Simulation summary

## P63mc GaN(11-20) on Ibam Na3AgO2(001)
r2SCAN+rVV10 results
separation work: 1.60 J/m^2
shortest interatomic distance across the interface: 1.92 Å
interface dipole potential: 3.62 eV

## Mg2Rh6C (Fm-3m)
HSE12 results
electronic density of states near the Fermi level (within about 0.2 eV): 0.438 states/eV per atom

## Sc4N2O3 (C2/m)
DFT (PBEsol) results
lowest zone-center optical phonon frequency (negative if imaginary): 146.7 cm-1
mean electronic dielectric constant ε_∞: 6.017
directionally averaged long-wavelength refractive index: 2.453

## CaAg2GeSi (I4mm), (1 0 0) surface plane, 6.4 Å film
DFT (PBEsol) results
electronic density of states near the Fermi level (within about 0.2 eV): 0.357 states/eV per atom

## La2Rh5SnB2 (P4/mbm)
r2SCAN meta-GGA results
ΔH_f: -0.7 eV per atom

## ordered In0.25Ga0.75Se (P63mc), Cd_Ga (site 3 of 3), 1 in 18
HSEsol results
remark: doubtful
total spin moment per cell: 0.997 μB

## Ba2Pd2Sn (C2/c)
r2SCAN meta-GGA results
mean imaginary part of the interband dielectric function from 800 to 2500 nm: 28

## Ag2Au (Immm)
r2SCAN meta-GGA results
total magnetic moment per atom: 0.0 μB per atom

## zircon-type ZrSiO4, La_Zr–Y_Zr
HSE06 hybrid DFT results
remark: a lower state of La_Zr–Y_Zr(+1) may be missing
μ_spin(q = +1): 3 μB

## ordered Ga0.25Al1.75O3 (R-3)
r2SCAN meta-GGA results
bulk modulus B_0: 254 GPa

## Er3GaS6 (Cmc21), at 300 K
r2SCAN meta-GGA results
lattice thermal conductivity κ_L: 3.2 W/m·K
phonon thermal conductivity of the isotopically pure crystal: 3.3 W/m·K
κ_L at 100 nm grain size: 1.9 W/m·K
lattice thermal diffusivity: 1.9 mm²/s
volumetric specific heat at constant volume: 1.70 MJ/(m³ K)
heat-capacity-weighted anharmonic linewidth (% of frequency): 1.6

## Ba2Ca2P2S (I4/mmm)
r2SCAN+rVV10 results
magnitude of e²qQ/h at the S site: 3.69 MHz
frequency of the uppermost S NQR line: 1.84 MHz